DFT results

## θ-TaN [P-6m2]
PET-OMAD-S (machine-learned potential) results
unit-cell volume (2 atoms): 21.27 Å³
volume per atom: 10.63 Å³

## rhombohedral BiAlO₃ [R3c, No. 161]
SevenNet-l3i5 (machine-learned potential) results
unit-cell volume (hexagonal axes, Z = 6): 340.4 Å³

## Ga₃AlN₃As [P3m1, No. 156]
r²SCAN results
unit-cell volume (8 atoms): 108.3 Å³

## NaCuGaS3 [Imm2]
MACE-MPA-0 (machine-learned potential) results
unit-cell volume (12 atoms): 229.5 Å³

## CaMgIn₂ [Fm3̄m, No. 225]
PET-OMAD-S (machine-learned potential) results
unit-cell volume: 388.4 Å³
number of formula units Z: 4
volume per atom: 24.27 Å³

## RbSn₂IBr₄ [I4/mcm, No. 140]
r²SCAN+rVV10 results
unit-cell volume (32 atoms): 1105 Å³
volume per atom: 34.54 Å³

## Sc₂MgSi₂ [P4/mbm, No. 127]
r²SCAN results
unit-cell volume (Z = 2): 186.3 Å³

## SnPb₄S₂Te₃ [Cm, No. 8]
r²SCAN results
unit-cell volume (Z = 2): 628.3 Å³
volume per atom: 31.42 Å³

## Y₆MoO₁₂ [R3̄, No. 148]
HSE results
unit-cell volume (hexagonal axes): 762.7 Å³
number of atoms in the cell: 57

## HfPdGa [P6̄m2, No. 187]
r²SCAN results
unit-cell volume: 50.61 Å³
number of atoms in the cell: 3

## USiAs [P2₁/m, No. 11]
r²SCAN results
unit-cell volume: 126.0 Å³
number of formula units Z: 2

## stannic sulfide (SnS₂) [Fd3̄m, No. 227]
r²SCAN results
unit-cell volume (48 atoms): 1137 Å³
volume per atom: 23.68 Å³

## ThPb [I4₁/amd, No. 141]
r²SCAN+SOC results
unit-cell volume (8 atoms): 245.6 Å³

## Ru3Ag2Ni7 [P3m1]
SevenNet-0 (machine-learned potential) results
unit-cell volume: 153.5 Å³
number of atoms in the cell: 12
volume per atom: 12.79 Å³

## NdHfN₂ [Fd3̄m, No. 227]
GGA-PBE results
unit-cell volume: 899.2 Å³
number of atoms in the cell: 64

## BeWN2 [R3m]
GGA-PBE results
unit-cell volume (hexagonal axes, 12 atoms): 107.9 Å³